{"formula": "Ti-Mo-Rh compound Ti8Mo2Rh", "sg": "C2/m", "xc": "r2SCAN meta-GGA", "CIELAB lightness L*": 79, "a* value": 2, "colour coordinate b*": 2, "CIELAB chroma": 3}
{"formula": "Sr2CuGa7", "sg": "P-4m2", "xc": "r2SCAN meta-GGA", "CIELAB lightness L*": 81, "a* value": -3, "colour coordinate b*": 2, "CIELAB chroma": 3}
{"formula": "Mg2Pt4ZnSi3", "sg": "P-4m2", "xc": "r2SCAN meta-GGA", "CIELAB lightness L*": 82, "a* value": 0.00, "colour coordinate b*": 4, "CIELAB chroma": 4}
{"formula": "Sr-Cu-Zn-Al compound Sr2Cu6ZnAl", "sg": "C2/m", "xc": "r2SCAN meta-GGA", "CIELAB lightness L*": 84, "a* value": 2, "colour coordinate b*": 5, "CIELAB chroma": 6}